r2SCAN gives skutterudite NiSb3 a lightness in the CIE L*a*b* color space of 80, an a* (CIELAB colour) of 0.00, a CIE b* of 3 and a CIELAB chroma C* of 3.
HSE06 gives monoclinic Bi2RhS4 [No. 12] a largest absolute integrated magnetization in any Rh atomic sphere of 0.55 Bohr magnetons.
PBEsol gives trigonal ZrTa2Rh9 [No. 164] a lowest ω_opt(Γ) (< 0 if imaginary) of 101.3 1/cm.
r2SCAN gives β-tantalum oxide nitride a crystal density of 10.95 g/cm^3, a decomposition energy (negative if stable) of -55 meV per atom and a cohesive energy E_c of 7.34 eV/atom.